First-principles data

Formula  Space group  Method  Computed VBM–CBM gap [eV]
Fe2OF2  C2/c, No. 15  HSE06  2.73
ZnYNaSe3  P2_1/m, No. 11  HSE06  2.82